DFT results

Li16Fe8AlB7O32 (space group C2) by DFT-HSE06 => cell volume (Z = 2) 1222 Å³, volume per atom 9.550 Å³
monoclinic intermetallic RhCu2Ag2 (space group C2/m) by AM05 => cell volume (Z = 2) 139.5 Å³, volume per atom 13.95 Å³
CaHfMoO6 (space group P312) by DFT-PBEsol => cell volume 118.5 Å³, number of formula units Z 1, volume per atom 13.17 Å³
B2 IrAl by DFT-PBEsol => cell volume 26.71 Å³, number of formula units Z 1, volume per atom 13.36 Å³
La10Co2Si5 (space group I422) by DFT-r2SCAN => cell volume (34 atoms) 931.6 Å³, volume per atom 27.40 Å³
tetragonal intermetallic Mg6CdAl (space group P4/mmm) by DFT-PBEsol => cell volume 167.6 Å³, number of formula units Z 1
tetragonal AgPbSeF (space group P4/nmm) by DFT-PBEsol => cell volume 156.4 Å³, number of atoms in the cell 8
tetragonal In2CO (space group I-42d) by DFT-PBEsol => cell volume 260.0 Å³, number of atoms in the cell 16, volume per atom 16.25 Å³